Calculated properties

Bi2Ca [Cmmm] was studied in r2SCAN+rVV10, where its conventional cell volume (12 atoms) equals 368.6 Å³.
Pm2InTe [Cmcm] was studied in r2SCAN, where its conventional cell volume equals 493.4 Å³ and its number of formula units Z equals 4.
SZn [P63mc] was studied in Stillinger-Weber (force field), where its volume of the conventional unit cell equals 632.2 Å³ and its number of atoms in the cell equals 32.
Within r2SCAN, GeK [I41/acd] is found to have a unit cell volume of 2001 Å³ and a number of formula units Z of 32.